Formula & Space group & Case & Functional & Remark & Result \\
\hline
C20H16Cl2N4O8Pt & P-1 & - & r2SCAN+rVV10 shifted to the HSE06 gap & - & direct optical absorption onset E$_{onset}$ at 1 μm⁻¹ 3.54 eV; theoretical absorption onset relative to the band gap 0.10 eV; direct optical absorption onset E$_{onset}$ at 10 μm⁻¹ 3.59 eV; α at 589 nm (direct transitions only) 0.00 per μm; maximum theoretical PV efficiency for a 0.5-micrometer-thick absorber (direct absorption only) 1.1 % \\
tetragonal K$_{2}$SbF$_{6}$ & P4$_{2}$/mnm & - & r2SCAN & - & main component V$_{zz}$ of the EFG tensor at K 1.10 ×10²¹ V/m²; asymmetry parameter of the electric field gradient at K 0.68; absolute value of the nuclear quadrupole coupling constant of potassium 1.60 MHz; position of the highest-frequency peak in the potassium NQR spectrum 0.860 MHz; main component V$_{zz}$ of the EFG tensor at Sb 2.73 ×10²¹ V/m²; asymmetry parameter of the electric field gradient at Sb 0.57 \\
(Sb$_{x}$Bi$_{1-x}$)$_{2}$Se$_{3}$ (x = 0.375) & Pnma & substitutionally disordered alloy & HSE06 & - & band gap from the valence band maximum to the conduction band edge near k = (0, 0.14, 0) 1.57 eV; band gap from the valence band maximum to the conduction band edge near k = (0.27, 0.29, 0) 1.59 eV; energy gap to the conduction band edge at the zone-boundary point k = (0.5, 0, 0) 1.80 eV \\
orthorhombic SrCu$_{2}$SiS$_{4}$ & I222 & - & r2SCAN & - & m*$_{h}$,b 0.39 m0; m*$_{h}$,∥c 0.59 m0; hole effective mass along a 0.66 m0 \\
tetragonal ZnIn$_{2}$SnP$_{4}$ & I-42m & substitutional Pd on the In site & the study of a defect (r2SCAN, along one configuration coordinate) & - & full width at half maximum of the defect emission at 300 K 0.23 eV; Huang-Rhys factor of the defect 6.2 \\
rhombohedral Zn$_{4}$Se$_{3}$S & R3m & Se antisite on the Zn site, Wyckoff position 3a (0, 0, 0) & r2SCAN with HSE06 band edges & further charges may be stable & E$_{ZPL}$ (hole capture, initial charge -2) 1.64 eV; d$_{FC}$ (hole capture, initial charge state -2) 0.69 eV; mean energy of the phonons coupled to hole capture by a centre of charge -2 14 meV; lower bound on the Huang–Rhys factor S for hole capture in charge state -2 49.5; classical activation barrier to radiationless hole capture at a centre of charge -2 0.33 eV; luminescence peak if a centre of charge -2 captures a hole radiatively 0.95 eV \\
triclinic Bi$_{5}$O$_{7}$F & P-1 & - & r2SCAN with spin–orbit coupling & - & energy separation of the spin-split valence bands 0.00 meV; valence-band spin-splitting coefficient α 0.00 eV Å; magnitude of the conduction-band spin splitting 0.00 meV; linear spin-splitting coefficient of the conduction band 0.00 eV Å \\
orthorhombic HfCo$_{5}$ & Cmmm & - & HSEsol & - & theoretical E$_{g}$ 0.00 eV \\